DFT results

1. MgNbNiIr (space group F-43m): DFT (r2SCAN) Ni-site μ_spin magnitude (incl. SOC) 0.81 Bohr magnetons
2. MnFe4Pt15 (space group P4/mmm): DFT (r2SCAN) Mn-site μ_spin magnitude (incl. SOC) 4.10 Bohr magnetons, Fe-site μ_spin magnitude (incl. SOC) 3.59 Bohr magnetons
3. BiMnO3 (space group Cc): r²SCAN+U Mn-site μ_spin magnitude (incl. SOC) 3.47 Bohr magnetons
4. Fr2LiYbCl6 (space group Fm-3m): r²SCAN+rVV10 Yb-site μ_spin magnitude (incl. SOC) 0.81 Bohr magnetons, total spin magnetic moment with spin-orbit coupling 0.91 μB per formula unit